MACE-MPA-0 (machine-learned potential) predicts that trigonal CdZnO2 (space group P3m1) has a unit-cell volume of 116.9 Å³ and a number of formula units Z of 2. r2SCAN gives TaBO4 (space group I41/amd) a unit-cell volume of 212.4 Å³, a number of formula units Z of 4 and a volume per atom of 8.850 Å³. r2SCAN gives tetragonal ScVPd2Sn2 (space group I-42d) a unit-cell volume (Z = 4) of 477.6 Å³ and a volume per atom of 19.90 Å³. PET-OMAD-S (machine-learned potential) predicts that rhombohedral ZrSi2N4 (space group R3m) has a unit-cell volume (hexagonal axes) of 429.7 Å³ and a number of atoms in the cell of 42. PBEsol gives cubic Fe2NiSi (space group F-43m) a unit-cell volume of 172.3 Å³ and a number of formula units Z of 4. r²SCAN+U predicts that scheelite-type LuVO4 (space group I41/a) has a unit-cell volume of 271.4 Å³, a number of formula units Z of 4 and a volume per atom of 11.31 Å³. CHGNet 0.3.0 (machine-learned potential) predicts that β-Cr2N (space group P-31m) has a unit-cell volume (Z = 3) of 86.18 Å³. r²SCAN+rVV10 predicts that orthorhombic RbAgPuTe3 (space group Cmcm) has a unit-cell volume (Z = 4) of 811.0 Å³. PET-MAD-S 1.6+D3(BJ) (machine-learned potential) gives trigonal HgZn5Te6 (space group P3m1) a unit-cell volume (12 atoms) of 348.5 Å³ and a volume per atom of 29.04 Å³. PET-OMAD-S (machine-learned potential) gives monoclinic Ge5Si (space group P21) a unit-cell volume (Z = 2) of 236.3 Å³. r²SCAN+rVV10 gives CsAuIBr2 (space group I4/mmm) a unit-cell volume (20 atoms) of 719.8 Å³. PBE gives orthorhombic BaSr2Ru3O9 (space group Cmmm) a unit-cell volume (Z = 2) of 381.5 Å³ and a volume per atom of 12.72 Å³. LDA predicts that half-Heusler ErPdBi has a unit-cell volume of 276.5 Å³ and a number of atoms in the cell of 12. PBE gives In2GaAlP4 (space group Cm) a unit-cell volume (16 atoms) of 375.4 Å³. r²SCAN+U+rVV10 gives triclinic BaFe2O3(OH)2·9H2O (space group P-1) a unit-cell volume of 632.7 Å³ and a number of atoms in the cell of 74. SevenNet-l3i5 (machine-learned potential) gives tetragonal Hf3Mn2Fe (space group P4/mmm) a unit-cell volume of 95.56 Å³ and a number of atoms in the cell of 6. r²SCAN+rVV10 gives orthorhombic CsMn4AsSe3 (space group Amm2) a unit-cell volume of 522.5 Å³ and a number of formula units Z of 2. HSE06 predicts that rhombohedral BaMgPd2 (space group R-3m) has a unit-cell volume (hexagonal axes) of 304.0 Å³ and a number of formula units Z of 3. rev-vdW-DF2 predicts that hexagonal NbHS2 (space group P63/mmc) has a unit-cell volume (8 atoms) of 120.8 Å³. PBEsol gives monoclinic Na2CuF4 (space group P21/c) a unit-cell volume of 171.9 Å³ and a number of formula units Z of 2. PBE gives tetragonal Cs2LaTa2O8 (space group P4/mmm) a unit-cell volume (13 atoms) of 236.2 Å³. HSE06 gives tetragonal CoPd8 (space group I4/mmm) a unit-cell volume (Z = 2) of 266.0 Å³. PBEsol predicts that rhombohedral Ti8SiC3 (space group R-3m) has a unit-cell volume (hexagonal axes, 36 atoms) of 519.1 Å³. PBE+D4 gives cinnabar (HgS) (space group P3221) a unit-cell volume of 143.0 Å³ and a number of atoms in the cell of 6.